Computed values

* Na<sub>4</sub>P<sub>2</sub>S<sub>7</sub> (Fmm2, no. 42): HSE theoretical E<sub>g</sub>^dir 3.45 eV
* spinel CdO<sub>4</sub>Rh<sub>2</sub>: HSE theoretical E<sub>g</sub>^dir 2.75 eV